DFT results

With vdW-DF2, we obtain for LiFe2SiP [I4mm, #107] an enthalpy of formation of -0.36 eV atom⁻¹.

With DFT (PBEsol), we obtain for Zr4NiGe [I422, #97] an enthalpy of formation of -0.54 eV atom⁻¹.

With DFT (r2SCAN), we obtain for Mo3Ni3C [Fd-3m, #227] an enthalpy of formation of -0.04 eV atom⁻¹.

With DFT (r2SCAN), we obtain for Bi2(SO4)(TeO3)2 [C2/c] an enthalpy of formation of -1.34 eV atom⁻¹.

With DFT (r2SCAN), we obtain for Sc2FePdC [P4/mmm, #123] an enthalpy of formation of -0.56 eV atom⁻¹.

Calculations on Ba2LaAcO4I2 [Amm2] with r²SCAN+rVV10 yield an enthalpy of formation of -3.20 eV atom⁻¹.

With DFT (r2SCAN), we obtain for BiPaMoO6 [P-31c, #163] an enthalpy of formation of -2.42 eV atom⁻¹.

Calculations on CuAuHgSiSe4 [I-4, #82] with PET-OMat-S (machine-learned potential) yield an enthalpy of formation of -0.21 eV atom⁻¹.

With optB86b-vdW, we obtain for RbSrMgIn [F-43m] (remark: doubtful: it includes the strain energy of another functional's geometry) an enthalpy of formation of 0.02 eV atom⁻¹.

Calculations on LaAu2(SO4)4 [C2/m] with DFT (r2SCAN) yield an enthalpy of formation of -1.45 eV atom⁻¹.

Calculations on WCu2Al [P4/mmm] with hybrid DFT (HSE06) yield an enthalpy of formation of 0.10 eV atom⁻¹.

Calculations on WRu3FeSi5 [P4mm, #99] with RPA@r²SCAN yield an enthalpy of formation of -0.33 eV atom⁻¹.

Calculations on CsMg2Cd2As3 [P4mm, #99] with DFT (PBEsol) yield an enthalpy of formation of -0.44 eV atom⁻¹.

Calculations on VCrB2 [C2/m, #12] (superlattice period 2 + 2) with DFT (r2SCAN) yield an enthalpy of formation of -0.65 eV atom⁻¹.

With r²SCAN+rVV10, we obtain for K2SrBr2Cl2 [C2/m] an enthalpy of formation of -2.34 eV atom⁻¹.

With DFT (r2SCAN), we obtain for LaNiZnSn2 [P4/nmm, #129] an enthalpy of formation of -0.58 eV atom⁻¹.

Calculations on Ti2VC3 [Immm, #71] with DFT (r2SCAN) yield an enthalpy of formation of -0.83 eV atom⁻¹.

Calculations on CuNbO3(CO2) [P-1, #2] (NM calculation) with r²SCAN+rVV10 yield an enthalpy of formation of -1.81 eV atom⁻¹.

With DFT (r2SCAN), we obtain for Sc2RhZn [Fm-3m] an enthalpy of formation of -0.70 eV atom⁻¹.

With r²SCAN+rVV10, we obtain for dwornikite (NiSO4·H2O) an enthalpy of formation of -1.37 eV atom⁻¹.

Calculations on Al3O4 [C2/c] with r²SCAN+rVV10 yield an enthalpy of formation of -3.14 eV atom⁻¹.

With DFT (r2SCAN), we obtain for ordered TiPtGe0.5Si0.5 [P-4m2, #115] an enthalpy of formation of -1.03 eV atom⁻¹.

Calculations on Pd2ZrGa [Fm-3m, #225] with BEEF-vdW yield an enthalpy of formation of -0.69 eV atom⁻¹.

With DFT (r2SCAN), we obtain for Y4RuPt [C2/c, #15] an enthalpy of formation of -0.64 eV atom⁻¹.

With DFT (r2SCAN), we obtain for ordered Mg0.5Hg0.5As2 [F222, #22] an enthalpy of formation of -0.18 eV atom⁻¹.

Calculations on Sr2ZrO2Se2 [I4/mmm, #139] with hybrid DFT (HSE06) yield an enthalpy of formation of -2.71 eV atom⁻¹.

With RPA@PBEsol, we obtain for titanium(IV) sulfide (TiS2) [C2/m, #12] (remark: doubtful: it includes the strain energy of another functional's geometry) an enthalpy of formation of -1.47 eV atom⁻¹. Experiment gives TiS2 (P-3m1) a formation enthalpy of -407.1 kJ/mol (298 K).

With DFT (r2SCAN), we obtain for Lu2Mn12P7 [P-6] an enthalpy of formation of -0.75 eV atom⁻¹.

With r²SCAN+SOC, we obtain for ordered HgS0.75Te0.125Se0.125 [Cm, #8] (remark: doubtful: it includes the strain energy of another functional's geometry) an enthalpy of formation of -0.24 eV atom⁻¹.

Calculations on ScW2N5 [Cmcm, #63] with DFT (r2SCAN) yield an enthalpy of formation of -0.84 eV atom⁻¹.

Calculations on K2MgSe2 [Ibam] with r²SCAN+rVV10 yield an enthalpy of formation of -1.46 eV atom⁻¹.

With RPA@r²SCAN, we obtain for KLiMgSe2 [I-4m2, #119] an enthalpy of formation of -1.50 eV atom⁻¹.